Simulation summary

When Ni2P (P-62m) is measured, the formation enthalpy is -44 kcal/mol (298 K). Within r2SCAN, hexagonal dinickel phosphide (Ni2P) (P-62m) is found to have a formation enthalpy of -0.5 eV atom⁻¹.
hexagonal La5Ag3 (P6_3/mcm) was studied in r2SCAN, where its ε_2^inter(0.5 eV) equals 98, its ε_2^inter(0.75 eV) equals 64, its ε_2^inter(1 eV) equals 44, its ε_2^inter(1.25 eV) equals 35, its ε_2^inter(1.5 eV) equals 28 and its ε_2^inter(2 eV) equals 15.
Within r2SCAN+rVV10, Ta2PtTe6 (C2/m) is found to have a 5d-projected local density of states at the Fermi level per eV per platinum atom of 0.13, a 5d-projected local density of states at the Fermi level per eV per tantalum atom of 0.47, a 5s-projected local density of states at the Fermi level per eV per tellurium atom of 0.005 and a 5p-projected local density of states at the Fermi level per eV per tellurium atom of 0.13.
Within r2SCAN+U, K3Cu2HP4O14 (P-1) is found to have a largest sphere-integrated spin magnetisation of 0.76 Bohr magnetons.
monoclinic Sc4BBrCl4 (C2/m) was studied in HSE06, where its calculated band gap equals 0.0 eV.
Within r2SCAN+rVV10, cubic Cs4HF3 (Pm-3m) is found to have a Cs root mean square displacement (1D RMSD) at 298 K of 0.160 Å, a H root mean square displacement (1D RMSD) at 298 K of 0.209 Å and a F root mean square displacement (1D RMSD) at 298 K of 0.172 Å.
orthorhombic W2O3(PO4)2 (Pnnm) was studied in r2SCAN, where its binding energy per atom relative to free atoms (SOC included) equals 5.84 eV atom⁻¹.
Within PBE0, a pair made of a Sr-on-Hf substitution and an In-on-Hf substitution in monoclinic hafnium(IV) oxide (remark: the host may rearrange around In_Hf–Sr_Hf(-1)) is found to have an ε(-/3-) − E_v of 2.07 eV.
Within PBEsol+DMFT at 600 K with a fixed double counting, monoclinic Mn4Fe2Ga3 (C2/m) (double counting: fixed, bands: pbesol, kelvin: 600) is found to have a magnetic-ion PDOS normalized to the total DOS at the poorer DMFT gap edge (0 when the gap is absent or determined by a wide band) of 0.00 % and a mean long-time local moment on manganese in dynamical mean-field theory of 2.95 Bohr magnetons.
Within r2SCAN + spin-orbit coupling, orthorhombic TlZnAlF6 (Imma) is found to have a valence-band spin splitting of 0.00 meV, a valence-band spin-splitting coefficient α of 0.00 eV Å, a spin splitting Δ_CB of 0.00 meV and a spin-splitting coefficient α_CB of 0.00 eV Å.
Within r2SCAN, a Zr-on-Hf substitution in tetragonal HfNbTi3C5 (I4mm) (1 out of 5) is found to have a ΔE_sub of 0.3 eV.
orthorhombic Y2Mn3FeAl4C2 (Fmmm) was studied in AM05 (remark: doubtful: it includes the strain energy of another functional's geometry), where its formation enthalpy equals -0.4 eV atom⁻¹.
Within HSE06 + spin-orbit coupling, monoclinic dibismuth triselenide (Bi2Se3) (C2/m) is found to have an intrinsic Seebeck coefficient at 300 K of -425 uV/K, an intrinsic Seebeck coefficient at 600 K of -240 uV/K and an intrinsic Seebeck coefficient at 900 K of -169 uV/K.
Within r2SCAN, Ga7AlN2Sb6 (R3m) is found to have a crystallographic density D_x of 5.407 g/cc, an average nearest-neighbor distance of 2.393 Å, an a of 4.119 Å, a lattice parameter c of 79.85 Å and a mean distance d_avg of the 4 nearest atoms from the N site of 2.283 Å.
monoclinic RbKLiP (P2_1/m) was studied in HSE06, where its electron effective mass equals 0.22 m_0.
Within r2SCAN+rVV10, a Mo2N (101)/Mg2Ge (110) junction is found to have a shortest nearest-neighbour distance across the interface of 2.42 Å and a dipole-induced potential shift at the interface of -0.42 eV.
Within r2SCAN+rVV10, HgZn2Se3 (Cc) is found to have a DOS effective mass m_d* of the conduction band of 0.082 m_0, an effective conduction band density of states (300 K) of 5.9e+17 cm^-3, a gap to the next-higher conduction band of 1.19 eV, a hole effective mass m_p* of 0.68 m_0, a density of states effective mass of holes of 1.4 m_0 and a N_v at 300 K of 4.3e+19 cm^-3.
a Ti2C (100)/WN (10-10) junction was studied in r2SCAN+rVV10, where its work of separation per unit area equals 2.74 J/m2, its shortest nearest-neighbour distance across the interface equals 1.97 Å and its contact potential equals -1.23 eV.
the trigonal FrAc2SbTe2 (0001) surface (P-3m1) was studied in r2SCAN+rVV10, where its surface semilocal IP equals 1.97 eV and its surface electron affinity χ from a semilocal functional equals 0.82 eV.
monoclinic arsenious oxide (As2O3) (P2_1) was studied in r2SCAN+rVV10, where its average QTAIM charge of As equals 1.83 e and its average QTAIM charge of O equals -1.22 e.
Within r2SCAN + spin-orbit coupling, orthorhombic Ca2ZnBi2 (Cmc2_1) (remark: The undoped crystal's own electrons and holes change the coefficient by 10 μV/K or more up to 10¹⁹ per cm³ at 300 K, up to 10²⁰ at 600 K and up to 10²⁰ at 900 K, and the second set's often at heavier doping and lower temperature too. Those values, of which some even have their sign reversed, hang on the overlap, and on giving electrons and holes the same relaxation time. r2SCAN can close a real gap. HSE06 gives these bands no gap) is found to have an intrinsic electrical conductivity in the c direction divided by the relaxation time at 300 K of 4.6 ×10¹⁸ per Ω m s, an intrinsic electrical conductivity in the c direction divided by the relaxation time at 600 K of 5.6 ×10¹⁸ per Ω m s and an intrinsic electrical conductivity in the c direction divided by the relaxation time at 900 K of 7.1 ×10¹⁸ per Ω m s.
güggenite (MgCu2O3) (uniaxial [100] strain of +1%) was studied in PBEsol+DMFT, where its largest long-lived d-shell local moment in the paramagnetic state equals 0.857 Bohr magnetons and its largest instantaneous d-shell magnetic moment equals 0.938 Bohr magnetons.
orthorhombic Ti3W2MoB4 (Amm2) was studied in PBEsol+DMFT at 600 K with a fixed double counting, where its magnetic-ion PDOS normalized to the total DOS at the poorer DMFT gap edge (0 when the gap is absent or determined by a wide band) equals 0.00 %.
a Ta (111) contact to HfS2 monolayer was studied in r2SCAN+rVV10 (remark: the sheet didn't stay whole), where its unrelaxed interfacial cleavage energy equals 2.506 J/m2, its interlayer distance equals 1.531 Å, its WF of the contact equals 3.926 eV and its vacuum level shift on adding the 2D layer equals 1.148 eV.
Within r2SCAN+rVV10, I-43d Th3Sb4(110) on F-43m CuBr(110) is found to have a work of separation per unit area of 1.26 J/m2, a shortest nearest-neighbour distance across the interface of 2.53 Å and a dipole-induced potential shift at the interface of -0.76 eV.
Within r2SCAN, hexagonal Pr7Ni3 (P6_3mc) is found to have a reflectivity at 450 nm of 60 %, a reflectivity at 550 nm of 62 %, a reflectivity at 633 nm of 60 % and a reflectivity at 650 nm of 59 %.
orthorhombic CmRuCu (Imma) was studied in r2SCAN, where its density of electronic states at ε_F equals 0.67 per eV per atom.
trigonal CaCdSnCl6 (P-31c) was studied in r2SCAN+rVV10, where its energy above the ground-state hull equals 38 meV atom⁻¹, its atomisation energy per atom equals 3.43 eV atom⁻¹, its crystallographic density D_x equals 3.28 g/cc and its energy of formation including the spin-orbit interaction equals -1.776 eV atom⁻¹.
Within r2SCAN, hexagonal Ca2HfCrC2N2 (P6_3/mmc) is found to have a crystallographic density D_x of 6.05 g/cc, an E_compound − E_competing phases of 56 meV atom⁻¹, an atomisation energy per atom of 5.79 eV atom⁻¹ and a density of states at the Fermi level of 0.12 per eV per atom.
Within HSE06+D3(BJ), triclinic C20F18N4 (P-1) is found to have a calculated band gap of 2.9 eV.
Within r2SCAN, tetragonal TiCoIr6 (P4/mmm) is found to have a bulk modulus of 319 GPa.
Within r2SCAN, monoclinic Ba2PdIn3 (Cm) is found to have a single-crystal elastic constant C11 of 43.8 GPa, a single-crystal elastic constant C12 of 29.9 GPa, a single-crystal elastic constant C13 of 21.5 GPa, a single-crystal elastic constant C22 of 74.4 GPa, a single-crystal elastic constant C23 of 29.9 GPa and a single-crystal elastic constant C33 of 64.8 GPa.